- Eu1 Ir2 Si2 (No. 139): optB86b-vdW unit-cell volume (10 atoms) 170.2 Å³, volume per atom 17.02 Å³
- As2 Ti6 Zn1 (No. 189): r²SCAN+SOC cell volume V 144.4 Å³, number of formula units Z 1, volume per atom 16.04 Å³
- Cu2 In1 Mn1 Se4 (No. 121): r2SCAN volume of the conventional unit cell (Z = 2) 374.2 Å³
- Al2Si7C7N2 (P3m1): r²SCAN+rVV10 conventional cell volume 186.1 Å³, number of atoms in the cell 18
- Cu1 O1 (No. 87): SevenNet-l3i5 (machine-learned potential) volume of the conventional unit cell (16 atoms) 194.1 Å³
- Pt1 Rh2 Ru3 (No. 156): MS2 conventional cell volume 82.67 Å³, number of formula units Z 1
- In2GaAlN4 (P3m1): GFN1-xTB (tight binding) conventional cell volume 119.9 Å³, number of formula units Z 1
- bct Si (I4/mmm): LDA unit cell volume 167.5 Å³, number of atoms in the cell 8
- Ge2 La6 Sb1 Te3 (No. 12): r²SCAN+rVV10 unit cell volume 795.8 Å³, number of atoms in the cell 24
- Mo3 W1 (No. 10): PBEsol cell volume 61.63 Å³, number of formula units Z 1
- fluorite-type SrF<sub>2</sub>: optB86b-vdW cell volume V (12 atoms) 195.2 Å³
- Zn3SSeTe (Cm): r2SCAN unit cell volume (12 atoms) 280.9 Å³
- Au1 Ga1 Hf1 (No. 187): MACE-MPA-0 (machine-learned potential) conventional cell volume 109.8 Å³, number of formula units Z 2, volume per atom 18.29 Å³
- ordered Zr<sub>0.5</sub>Ti<sub>0.5</sub>O<sub>2</sub> (No. 7): r2SCAN conventional cell volume (60 atoms) 646.8 Å³
- C4H3FN2O2 (P21/c): r²SCAN+rVV10 volume of the unit cell (48 atoms) 444.5 Å³, volume per atom 9.260 Å³
- C2 Hf1 (No. 191): HSE06 cell volume V (Z = 1) 28.50 Å³
- Ba1 Ru1 Sb2 Zn1 (No. 129): r2SCAN conventional cell volume 263.3 Å³, number of formula units Z 2
- bcc Cu: EAM (force field) unit cell volume (2 atoms) 24.36 Å³
- Cu1 In2 P1 Se2 (No. 119): HSE06 cell volume 301.3 Å³, number of formula units Z 2
- VPd3 (Pm-3m): r²SCAN-L unit cell volume 59.36 Å³, number of formula units Z 1, volume per atom 14.84 Å³
- F5 Hf1 K1 (No. 15): r2SCAN unit-cell volume (Z = 4) 455.6 Å³, volume per atom 16.27 Å³
- As1 Mg2 P7 (No. 1): PBEsol volume of the unit cell 197.8 Å³, number of formula units Z 1
- Y2GeCl2 (P-3m1): r²SCAN+rVV10 unit cell volume 131.1 Å³, number of atoms in the cell 5
- NiAs-type BaO (P63/mmc): HSE06 unit cell volume 81.69 Å³, number of formula units Z 2
- C<sub>14</sub>H<sub>26</sub>Cu<sub>2</sub>N<sub>4</sub>O<sub>10</sub> (No. 2): r²SCAN+rVV10 unit cell volume 491.1 Å³, number of formula units Z 1
- stannite-type Cu<sub>2</sub>ZnSnSe<sub>4</sub>: HSEsol volume of the conventional unit cell 361.4 Å³, number of formula units Z 2
- Ag1 In1 Te2 (No. 122): SevenNet-0 (machine-learned potential) volume of the conventional unit cell 563.5 Å³, number of atoms in the cell 16, volume per atom 35.22 Å³
- Ba3La2Fe3O12 (P1): r²SCAN+U unit cell volume 273.2 Å³, number of atoms in the cell 20
- O4 Ta1 V1 (No. 109): r²SCAN+U conventional cell volume (24 atoms) 266.4 Å³
- RhSiSe3Cl (Cm): r²SCAN+rVV10 unit cell volume 852.8 Å³, number of atoms in the cell 36
- Ba1 La3 Pd1 (No. 107): PET-OMat-S (machine-learned potential) unit-cell volume (10 atoms) 401.0 Å³
- O2 Si1 (No. 141): SevenNet-l3i5 (machine-learned potential) volume of the conventional unit cell (Z = 4) 105.9 Å³